DFT results

Cs₂LiVS₄ (Fddd, #70) / r2SCAN / D_calc 3.05 g/cm³ / ΔE vs. competing phases 21 meV per atom / E_coh 3.83 eV per atom
SmMg₃Rh₄ (P4/mmm, #123) / r2SCAN / E_form -0.51 eV per atom
calcite LuBO3 (R-3c) / PBE0 / E_form -3.21 eV per atom
Pt3CuAl8 (Pm-3m) / r2SCAN / E_form -0.77 eV per atom
Y₂SiCl₂ (P3̄m1, #164), temperature: 300, bands: hse06, doping: 20 / Boltzmann transport at a constant relaxation time (r2SCAN's bands fitted to HSE06's, with spin-orbit coupling) / constant-relaxation-time thermoelectric power for 10²⁰ holes/cm³ at room temperature 205 μV/K / inertial (conductivity) effective mass at room temperature with 10²⁰ holes/cm³ 1.03 m_e / complexity factor (p-type, 10²⁰ carriers/cm³, 300 K) 3.1 / p-type power factor maximised over carrier concentration at room temperature for a 10 fs scattering time 12.3 μW/(cm K²) / doping-optimized p-type power factor along the most favorable axis at room temperature for a 10 fs scattering time 18.5 μW/(cm K²) / thermoelectric power factor (PF) anisotropy ratio, best/worst axis, with hole doping optimised for the best axis (T = 300 K) 202.5
TaRhRu2 (P4/mmm) / PBEsol / D_calc 14.13 g/cm³ / average distance from each atom to its closest neighbor 2.714 Å / unit-cell parameter a 3.838 Å / lattice parameter c 3.877 Å / mean distance between the ruthenium site and the 12 closest atoms 2.723 Å
TaAl₂ (Fmmm, #69), on the lattice of TaW2 / rev-vdW-DF2 / electronic DOS in a window of about ±0.2 eV centered on the Fermi energy 0.514 states/eV per atom / average band velocity magnitude at EF 6.643 10⁵ m/s
NaCaSb (F4̄3m, #216) / r2SCAN / E_form -0.96 eV per atom
RbMnO₂ (Cmcm, #63) / r2SCAN+rVV10 / ΔE vs. competing phases 57 meV per atom
CaNi₂ (Fd3̄m, #227), on the lattice of CaPd2 / revPBE / calculated band gap Eg 0.00 eV
Sc₃Zr₁₅In₂ (Pm, #6) / r2SCAN / D_calc 6.19 g/cm³ / ΔE vs. competing phases 25 meV per atom / E_coh 5.22 eV per atom / DOS at the Fermi level 0.72 per eV per atom
Ti3Pd5 (P4/mmm) / r2SCAN / E_form -0.63 eV per atom
Bi₃SbSeTe₅ (Cm, #8), 2D sheet, 1 layer / MACE-MPA-0+D3(BJ) (machine-learned potential) / cleavage energy 0.45 J m-2
Y₃Fe₂AlSi₂ (Cmcm, #63), double counting: fixed, kelvin: 600 / PBEsol+DMFT at 600 K with a fixed double counting / magnetic-ion contribution to the states at the poorer edge of the DMFT gap (0 if there is no gap or a wide band sets it) 0.0 %
tetragonal double perovskite Cs₂AgAuCl₆ / optB86b-vdW / D_calc 4.51 g/cm³ / ΔE vs. competing phases -12 meV per atom
ZrPd3Si3 (Cmcm) / r2SCAN / D_calc 7.78 g/cm³ / ΔE vs. competing phases 6 meV per atom / E_coh 5.30 eV per atom / DOS at the Fermi level 0.25 per eV per atom
CaNiN (P4₂/mmc, #131) / PBE / rigidity modulus 55 GPa / elastic modulus 141 GPa
AgAuSn (I4/mmm, #139) / PBEsol / lowest zone-center optical phonon frequency (negative if imaginary) 40.27 1/cm
NaTl-type NaIn, +2.4% biaxial strain in the (001) plane / PBE / electronic DOS in a window of about ±0.2 eV centered on the Fermi energy 0.254 states/eV per atom / average band velocity magnitude at EF 7.228 10⁵ m/s / energy relative to the unstrained structure 1.184 meV per atom / mean in-plane stress σ∥ (positive = tensile) 0.484 GPa
Sn2SSe2Te (Pm), sheet, 2 layers / LDA (remark: doubtful) / workfunction 5.66 eV
W₂GeSi (P6̄m2, #187) / PBEsol / bulk modulus B0 224 GPa
KPt₃IrO₈ (R3̄m, #166) / r2SCAN / E_form -0.82 eV per atom
CuAl₂Cl₈ (C2/m, #12) / r2SCAN+rVV10 (remark: the magnetic order is undecided) / net magnetic moment μ 0.09 μB/atom
K₂MnVCl₆ (P2₁/c, #14) / PBE / maximum local magnetic moment 4.32 Bohr magnetons / net magnetization 0.10 T / ferromagnetic stabilization energy relative to the lowest competing magnetic order -22 meV per magnetic atom